Computed values

formula	functional	remark	valence offset (film less substrate) [eV]	conduction offset (film less substrate) [eV]
rhombohedral RbNdS2(0001) on top of trigonal SnS2(0001)	r2SCAN+rVV10 with HSE06 band edges	4f levels left out	1.75	2.54